Simulation summary

Compound & Space group & Method & Result & lab value \\
\hline
Ba3Al3SiGe2H3 & R3 & PBE & energy of mixing ΔE_mix (reference states: BaAlGeH and BaAlSiH, both in space group P3m1) 0.017 meV/atom & - \\
Ga2ZrF6 & Pnnm, orthorhombic & PBE & mass per unit volume 2.58 g/cm^3; E_compound − E_competing phases 25 meV/atom; E_coh 4.84 eV atom⁻¹ & - \\
ordered SrMg1.2Hg0.8P2 & C2/m, monoclinic & r²SCAN & electron density-of-states effective mass 0.64 m_0; m*_e along the lightest axis 0.18 m_0; largest principal value of the conduction-band effective mass tensor 3.66 m_0; energy of the next band above the CBM at the same k-point, relative to the CBM 0.39 eV; density of states effective mass of holes m_dh 0.53 m_0; minimum eigenvalue of the hole effective-mass tensor 0.17 m_0 & - \\
ScRuB2 & Pnma & r²SCAN & ΔE_f -0.76 eV atom⁻¹ & - \\
w-boron nitride & - & r2SCAN+D4 & mass per unit volume 3.51 g/cm^3; E_compound − E_competing phases 49 meV/atom & density 3.487 g/cm³ (wurtzite) \\
Tm2TeS2 & Immm, orthorhombic & r²SCAN & mass per unit volume 6.12 g/cm^3; E_compound − E_competing phases -3 meV/atom & - \\
CsZnSb & P63/mmc, hexagonal & r²SCAN & mass per unit volume 4.85 g/cm^3; E_compound − E_competing phases -82 meV/atom; E_coh 2.08 eV atom⁻¹ & - \\
Pd3Sn7Sb2 & P-3m1, trigonal & PBE & volume 25.3 Å³ per atom & - \\
SmZn2Al2 & I4/mmm, tetragonal & PBE & ΔE_f -0.43 eV atom⁻¹ & - \\
KNbS2 & P63/mmc, hexagonal & r2SCAN+rVV10 & ΔE_f -1.42 eV atom⁻¹ & - \\
hafnium(IV) selenide (HfSe2) & Pnnm, orthorhombic & PBE & volume 25.5 Å³ per atom & - \\
Cs3YFe2O6 & P-3m1, trigonal & r2SCAN+U & mass per unit volume 4.43 g/cm^3; E_compound − E_competing phases 200 meV/atom & - \\
antimony chloride oxide (SbOCl) & C2/m, monoclinic & r2SCAN+rVV10 & ΔE_f -1.32 eV atom⁻¹ & SbOCl (P21/c): formation enthalpy -374 kJ/mol (298.15 K) \\
LiMoTc2 & Fm-3m, cubic & r²SCAN & mass per unit volume 8.97 g/cm^3; E_coh 4.71 eV atom⁻¹; electronic density of states at the Fermi level N(E_F) 1.02 per eV per atom & - \\
NaPb2IO6 & P21/c & r2SCAN+rVV10 & ΔE_f -1.13 eV atom⁻¹ & - \\
VMoCSi & P3m1 & PBEsol & bulk resistivity at room temperature 52.7 uOhm cm & - \\